Simulation summary

YPu$_4$O$_{10}$ (space group I4/m, no. 87); r²SCAN+U; volume: 12.9 Å³ per atom
SrCa$_2$Se$_3$ (space group P$\bar{3}$m1, no. 164), Sr-on-Ca antisite defect, in the growth that favours it most; r²SCAN+rVV10 with HSE06 band edges; formation energy with Fermi level at valence band top (charge 0): 0.08 eV